First-principles data

At the r2SCAN level, MnCoNiSi (manganese cobalt nickel silicide) [F-43m] shows a unit cell volume (Z = 4) of 182.6 Å³. At the PBEsol level, Hg3SeTe2 [I-4m2] shows a cell volume (Z = 2) of 392.9 Å³ and a volume per atom of 32.74 Å³. At the r2SCAN level, gold (Au) shows a unit cell volume (4 atoms) of 70.27 Å³. At the PBEsol level, Rb4ZnSb2 (rubidium zinc antimonide) [R-3m] shows a cell volume V (hexagonal axes) of 967.1 Å³ and a number of atoms in the cell of 21. At the optB86b-vdW level, Tb2CI2 [P-3m1] shows a unit cell volume of 134.8 Å³ and a number of formula units Z of 1. According to r2SCAN+rVV10, silver dichloride (AgCl2) [P21/c] has a unit cell volume of 139.6 Å³ and a number of formula units Z of 2. According to HSE06, copper(II) tantalate (CuTa2O6) [P-1] (remark: not the ground state) has a unit cell volume (Z = 1) of 113.1 Å³ and a volume per atom of 12.57 Å³. At the r2SCAN level, Rh2ZnNiBi8 [I4/mmm] shows a unit cell volume of 613.1 Å³, a number of formula units Z of 2 and a volume per atom of 25.55 Å³. At the r2SCAN+rVV10 level, GaCuTeSe [I212121] shows a cell volume V of 386.7 Å³ and a number of formula units Z of 4. According to PET-OMat-S (machine-learned potential), Mn6Ga2C (manganese gallium carbide) [Fm-3m] has a cell volume of 411.0 Å³, a number of atoms in the cell of 36 and a volume per atom of 11.42 Å³. At the rev-vdW-DF2 level, ReWTe4 (rhenium tungsten telluride) [P-3m1] shows a unit cell volume of 306.9 Å³, a number of formula units Z of 2 and a volume per atom of 25.57 Å³. According to r2SCAN+D3(BJ)-ATM+SOC, Sr2CdBi2 [Cmc21] has a volume of the conventional unit cell of 698.8 Å³ and a number of atoms in the cell of 20.